When intermetallic ScPd5Pt6 (Immm) is calculated with DFT-r2SCAN, the density of states at the Fermi level with spin-orbit coupling is 1.25 per eV per atom.

We ran DFT-r2SCAN on intermetallic Nb3WMo8 (Immm) and found that its CIELAB lightness L* is 80, its a* is 2, its CIELAB b* is -2 and its metric chroma C*ab is 3.

When nitrogen incorporated on the selenium sublattice (N_{Se}) in Sr4Se3S (R-3m) (6c site (0, 0, 0.25), most favorable growth conditions for this defect) is calculated with r2SCAN+rVV10 with HSE06 band edges, the ΔHf (EF = E_VBM + Eg/2) is 1.51 eV.

When intermetallic V4Re3 (R-3m) is calculated with DFT-PBEsol, the atomic volume is 13.5 A^3/atom.

When γ''-NbNi3 (I4/mmm) is calculated with LAK, the density of electronic states g(E) within roughly 0.2 eV on either side of the Fermi level is 0.398 states/eV per atom and the average electron speed at the Fermi level is 4.207 10⁵ m/s.

When intermetallic Sr2Au6Ga3 (R-3c) is calculated with DFT-r2SCAN, the elastic constant C11 is 125 GPa, the elastic constant C12 is 68.4 GPa, the elastic constant C13 is 76.1 GPa, the elastic constant C33 is 114 GPa, the elastic constant C44 is 31.9 GPa and the elastic constant C14 is -8.1 GPa.

We ran DFT-r2SCAN on YbCoGe2 (Cmcm) (remark: metallic, and in good metals electrons carry most of the heat) and found that its Pugh's ratio B/G is 3.00, its longitudinal speed of sound is 4.03 km/s, its transverse speed of sound is 1.93 km/s, its mean acoustic wave velocity is 2.17 km/s, its Debye temperature TD is 249 K and its κph,min is 0.65 W/m·K.

When Sc2TiO5 (scandium titanium oxide) (Pnma) is calculated with DFT-r2SCAN, the density ρ is 4.06 g/cc and the E_coh is 7.00 eV atom⁻¹.

When intermetallic BaMg3Sn2 (C2/m) is calculated with r2SCAN+SOC (remark: The undoped crystal's own electrons and holes change the coefficient by 10 μV/K or more up to 10²¹ per cm³ at 300 K, up to 10²¹ at 600 K and up to 10²¹ at 900 K, and the second set's often at heavier doping and lower temperature too. Those values hang on the overlap, and on giving electrons and holes the same relaxation time. r2SCAN can close a real gap. HSE06 gives these bands no gap), the 300 K thermoelectric power (TEP) without doping is 11 uV/K, the 600 K thermoelectric power (TEP) without doping is 17 uV/K and the 900 K thermoelectric power (TEP) without doping is 19 uV/K.

We ran DFT-r2SCAN on intermetallic Th2OsZn (P2_1/m) and found that its reflectivity for light of wavelength 450 nm is 55 %, its reflectivity for light of wavelength 550 nm is 55 %, its reflectivity for light of wavelength 633 nm is 58 % and its reflectivity for light of wavelength 650 nm is 59 %.

When intermetallic Mg2Ir2Al3 (C2/m) is calculated with DFT-r2SCAN, the CIELAB lightness L* is 75, the a* is 0.00, the CIELAB b* is 2 and the metric chroma C*ab is 2.

When HgInI (mercury indium iodide) (P3m1) is calculated with DFT-HSE06, the calculated band gap in the presence of spin-orbit coupling is 0.00 eV.

We ran DFT-r2SCAN on intermetallic MgZr4Au5 (P4/mmm) and found that its D(EF) is 0.72 per eV per atom.

When intermetallic La2Cu7Ga3 (P2/m) is calculated with DFT-r2SCAN, the worst-axis resistivity scaling figure of merit ρ0 × λ is 15.9 ×10⁻¹⁶ Ω m².

When tetragonal ZnGeAs2(100) covered by cubic Al(100), lattice match 2 is calculated with r2SCAN+rVV10 (remark: this method failed a lab check: work of separation), the work of separation is 1.24 J/m2.

When F on O's site in TiSnO4 (Cm) (site 2a at 0.12 0 0.78) is calculated with DFT-HSE06 (remark: further charges may be stable), the ε(+/0) − Ev is 3.09 eV and the Ec − ε(+/0) is 0.58 eV.